Within r2SCAN with HSE06 band edges, interstitial Sr in Ba2SrO3 [Immm] (in the growth that favours it most) (remark: further charges may be stable) is found to have a formation energy with Fermi level at valence band top (charge 0) of 5.57 eV.
Hᵢ in Sr₃ScP₃ [P2₁/c] (in the growth that favours it most) was studied in r2SCAN+rVV10 with HSE06 band edges, where its formation energy with Fermi level at valence band top (charge +1) equals 0.04 eV and its formation energy with Fermi level at valence band top (charge -1) equals 2.68 eV.
Si_{Al} in Sr₂YAlTe₅ [Cmc2₁] (in the growth that favours it most) was studied in r2SCAN+rVV10 with HSE06 band edges, where its formation energy with Fermi level at valence band top (charge +1) equals -0.29 eV.
Within r2SCAN with HSE06 band edges, Al on Si's site in Ag2ZnSiS4 [Pmn21] (in the growth that favours it most) is found to have a formation energy with Fermi level at valence band top (charge +1) of 1.09 eV, a formation energy with Fermi level at valence band top (charge 0) of 0.78 eV and a formation energy with Fermi level at valence band top (charge -1) of 1.31 eV.
Hᵢ in Be(H₂PO₂)₂ [P4₁2₁2] (in equilibrium with the phases into which the crystal would decompose) was studied in r2SCAN+rVV10 with HSE06 band edges, where its formation energy with Fermi level at valence band top (charge +1) equals -2.19 eV, its formation energy with Fermi level at valence band top (charge 0) equals 1.91 eV and its formation energy with Fermi level at valence band top (charge -1) equals 6.26 eV.
F_{O} in rutile GeO₂ [P4₂/mnm] (in the growth that favours it most) was studied in r2SCAN with HSE06 band edges (remark: further charges may be stable), where its formation energy with Fermi level at valence band top (charge +1) equals -2.20 eV and its formation energy with Fermi level at valence band top (charge 0) equals 1.52 eV.
Within r2SCAN with HSE06 band edges, V_{O} in KMgP₃O₉ [P-6c2] (site 12l at 0.07 0.41 0.12, in the growth that favours it most) (remark: further charges may be stable) is found to have a formation energy with Fermi level at valence band top (charge +2) of -1.95 eV, a formation energy with Fermi level at valence band top (charge +1) of -0.60 eV and a formation energy with Fermi level at valence band top (charge 0) of 1.11 eV.
N_{O} in GaVO₄ [C2/m] (site 4i at 0.14 0 1.0, in the growth that favours it most) was studied in r2SCAN with HSE06 band edges, where its formation energy with Fermi level at valence band top (charge 0) equals 4.19 eV and its formation energy with Fermi level at valence band top (charge -1) equals 5.80 eV.